Calculated properties

formula, space group, method, result
Fe2RuGaC, #123, r2SCAN, energy above hull 193 meV/atom; cohesive energy 5.17 eV/atom; states at Fermi level 0.81 per eV per atom; unenhanced Sommerfeld coefficient 9.55 mJ/(mol K²); density 8.31 g/cm³
BiPtAlSe4, #62, "PET-MAD, harmonic, on a structure that the potential relaxed and DFT didn't", ratio of the lowest phonon gap's upper edge to its lower (1 if there is no gap) by a learned potential 1.48; zero-point energy by a learned potential 29.5 meV per atom; vibrational entropy at 298 K by a learned potential 263.9 J/(mol K)